Simulation summary

| Formula | Symmetry | System | Method | Remark | Result | measured |
|---|---|---|---|---|---|---|
| YbPo | Fm-3m | (1 1 0) slab, top layer a half layer of YbPo, then YbPo | r2SCAN+rVV10 | - | scalar surface stress ½ Tr f (positive if tensile) 0.4 N/m | - |
| ZrIrGa | Pnma | - | r2SCAN meta-GGA | - | Zr 4d PDOS per atom integrated over occupied states 2.9; mean energy of the filled zirconium 4d states measured from the Fermi level -2.79 eV; Ir 5d PDOS per atom integrated over occupied states 8.0; mean energy of the filled iridium 5d states measured from the Fermi level -3.19 eV; Ga 4s PDOS per atom integrated over occupied states 1.1; mean energy of the filled gallium 4s states measured from the Fermi level -7.38 eV | - |
| Tl3InSb2Te2Se4 | P2/m | - | r2SCAN meta-GGA | - | density 6.71 g cm⁻³; decomposition energy (negative if stable) 42 meV per atom; crystal binding energy relative to isolated atoms 2.77 eV/atom | - |
| CuGeF6 | P-1 | temperature: 300 | Boltzmann equation in the hybrid HSE06 | without scattering by spins | direction-averaged lattice thermal conductivity κ_lat at 300 K from the HSE06 phonon BTE 3.59 W/m-K; κ_L along the lowest-κ_L direction (HSE06, 300 K) 2.03 W/m-K; κ_lat anisotropy (most conductive over least conductive direction) at T = 300 K in HSE06 2.4 | - |
| niobyl phosphate | Pna21 | - | r2SCAN meta-GGA | - | optical permittivity ε_opt 3.85; lattice contribution to the permittivity ε_latt 24.8; refractive index 1.96; birefringence magnitude 0.107; below-bandgap Fresnel reflectance 0.105; electronic polarizability volume 11.8 Å³ per formula unit | - |
| Cs2Li2TeSe | P4mm | - | r2SCAN+rVV10 | - | m_e* 0.71 m₀ | - |
| Pt2NiSn | I4/mmm | - | DFT-LDA | - | modulus of rigidity (G) 63 GPa; E-modulus 174 GPa | - |
| hardystonite (Ca2ZnSi2O7) | - | holes | r2SCAN+SOC | - | thermoelectric power at 300 K and a carrier density of 1e+18 cm⁻³ 664 μV K⁻¹; thermoelectric power at 300 K and a carrier density of 1e+19 cm⁻³ 466 μV K⁻¹; thermoelectric power at 300 K and a carrier density of 1e+20 cm⁻³ 271 μV K⁻¹; thermoelectric power at 300 K and a carrier density of 1e+21 cm⁻³ 103 μV K⁻¹ | - |
| HfV2O6 | C2/m | (110) surface, 6.5 Å film | HSE06 hybrid DFT | - | nearest-neighbor distance averaged over all atoms 1.765 Å; vertical distance between the film's topmost and bottommost nuclei 5.981 Å; shortest interatomic contact 1.677 Å | - |
| Ca3Si8P14 | P21/c | N-on-P substitution (N_P), crystallographic site 4e, x/a = 0.42, y/b = 0.68, z/c = 0.72 | r2SCAN with HSE06 band edges | - | no. of unpaired e⁻ (charge +1) 1; no. of unpaired e⁻ (charge 0) 0.00; no. of unpaired e⁻ (charge -2) 0.00 | - |
| A15 V3Sn | - | - | r2SCAN meta-GGA | - | density of states N(E) averaged over approximately E_F ± 0.2 eV 1.433 states/eV per atom | - |
| NaMnAsO4 | Pnma | - | r2SCAN+SOC | - | magneto-crystalline anisotropy energy density K_MCA 0.043 MJ/m³; magnetocrystalline anisotropy energy 0.024 meV per magnetic atom | - |
| Sn5TeSe4 | C2/m | - | HSE06 hybrid DFT | - | calculated bandgap energy 0.00 eV | SnSe0.8Te0.2 (alloy, Pnma): optical gap 0.6 eV (298 K, Te content approximately 20%, near solubility limit) |
| Y2Au2Ga3 | C2/m | - | r2SCAN meta-GGA | - | imaginary part of the interband dielectric function at 3 eV 13; imaginary part of the interband dielectric function at 5 eV 7.0 | - |
| BaIn2Te4 | Cccm | - | r2SCAN+SOC | The undoped crystal's own electrons and holes change the coefficient by 10 μV/K or more up to 10¹⁸ per cm³ at 900 K, and the second set's often at heavier doping and lower temperature too. Those values hang on the gap, and on giving electrons and holes the same relaxation time. r2SCAN usually makes a gap too narrow. HSE06 gives these bands a gap of 1.40 eV | a-axis electrical conductivity per relaxation time σ/τ of the undoped material at 600 K 0.00018 ×10¹⁸ per Ω m s; a-axis electrical conductivity per relaxation time σ/τ of the undoped material at 900 K 0.010 ×10¹⁸ per Ω m s; σ_b/τ (undoped, 600 K) 0.00013 ×10¹⁸ per Ω m s; σ_b/τ (undoped, 900 K) 0.0074 ×10¹⁸ per Ω m s; ratio of c-axis electrical conductivity to relaxation time at 600 K without doping 0.00014 ×10¹⁸ per Ω m s; ratio of c-axis electrical conductivity to relaxation time at 900 K without doping 0.0077 ×10¹⁸ per Ω m s | - |
| YbPd2Pt | P4/mmm | - | DFT-LDA | - | average v_F 0.684 10⁵ m/s | - |
| Cd7ZnTe8 | F-43m | - | r2SCAN+rVV10 | - | Te 5p PDOS per atom integrated over occupied states 5.1; centroid of the occupied Te 5p PDOS (E_VBM = 0) -2.05 eV | - |
| InGaSb (In fraction 0.3125)/InAlAs (In fraction 0.9375) heterostructure on a (001) GaSb substrate | - | - | HSE06+SOC | - | conduction band step from the first layer to the second layer -0.715 eV; valence band step from the second layer to the first layer 0.722 eV; calculated band gap E_g of the first layer 0.351 eV; calculated band gap E_g of the second layer 0.359 eV | - |
| Mg30NiCoO32 | P4/mmm | - | r2SCAN+U shifted to the HSE06 gap | - | direct optical absorption onset E_onset at 1 μm⁻¹ 5.31 eV; calculated onset energy in excess of the band gap E_g 0.58 eV; direct optical absorption onset E_onset at 10 μm⁻¹ 6.76 eV; direct-transition absorption coefficient α(589 nm) 0.00 per μm; ideal solar cell efficiency for a 0.5 μm thick absorber with direct absorption only 0.0 % | - |
| Ag2PtO4 | C2/m | - | r2SCAN meta-GGA | - | N(E_F) 0.19 per eV per atom | - |
| Hf5Ru6Al | Immm | - | r2SCAN meta-GGA | - | reflectivity (450 nm) 45 %; reflectivity (550 nm) 49 %; reflectivity (633 nm) 51 %; reflectivity (650 nm) 51 % | - |
| TlCr3S5 | C2/m | absolute temperature 300 K | r2SCAN meta-GGA | - | cubic-to-harmonic force ratio in percent at classical thermal displacements 16; percentage of the inverse lifetime of heat-carrying phonons due to four-phonon collisions 18; coherence contribution to lattice thermal conductivity in percent 7 | - |
| Pd12Au6Al | R-3 | - | r2SCAN meta-GGA | - | Pd–Al nearest-neighbor distance 2.74 Å; Pd–Pd nearest-neighbor distance 2.74 Å; Pd–Au nearest-neighbor distance 2.79 Å | - |
| K5TlF8 | I-4 | - | r2SCAN meta-GGA | - | E_hull 30 meV per atom; crystal binding energy relative to isolated atoms 3.66 eV/atom; density 4.16 g cm⁻³; SOC-corrected formation energy -2.699 eV/atom | - |
| RbNa7Co2O6 | C2/m | - | r2SCAN+U | - | Rb root mean square displacement (1D RMSD) at 298 K 0.176 Å; Na root mean square displacement (1D RMSD) at 298 K 0.124 Å; Co root mean square displacement (1D RMSD) at 298 K 0.099 Å; O root mean square displacement (1D RMSD) at 298 K 0.114 Å | - |
| C15H6F4Hg2N2O | P21 | - | r2SCAN+rVV10 | - | mean Hg Bader volume 25.0 Å3; mean C Bader volume 10.0 Å3; mean O Bader volume 19.1 Å3; mean N Bader volume 20.5 Å3; mean H Bader volume 6.6 Å3; mean F Bader volume 15.3 Å3 | - |
| GaPO2S2 | P1 | - | HSE06 hybrid DFT | - | calculated bandgap energy 4.33 eV | - |
| VNiPd | Pmmm | - | r2SCAN meta-GGA | - | V 3d PDOS per atom integrated over occupied states 3.9; mean energy of the filled vanadium 3d states measured from the Fermi level -1.97 eV; Ni 3d PDOS per atom integrated over occupied states 8.8; mean energy of the filled nickel 3d states measured from the Fermi level -1.90 eV; Pd 4d PDOS per atom integrated over occupied states 9.2; mean energy of the filled palladium 4d states measured from the Fermi level -3.85 eV | - |
| Mn4Co2Po | Cmcm | - | r2SCAN meta-GGA | - | magnetic polarization (J = μ_0M) from r2SCAN 0.00 T | - |
| Mn5NiRh4 | P4/mmm | - | r2SCAN+SOC | - | m_L(Ni) with spins along the c direction 0.049 μB; nickel orbital moment m_orb for S ∥ a 0.045 μB | - |
| Ni3Sn2Sb2 | Cm | - | MACE-MPA-0 (machine-learned potential) | - | compression modulus 98 GPa | - |
| caesium tetrafluoroborate | Pnma | F vacancy (V_F), growth environment most conducive to this defect, lattice site 4c (0.4, 0.25, 0.84) | r2SCAN with HSE06 band edges | - | charge-state +1 formation energy (E_F at the VB maximum) -4.97 eV; charge-state 0 formation energy (E_F at the VB maximum) 2.00 eV; charge-state -1 formation energy (E_F at the VB maximum) 10.92 eV | - |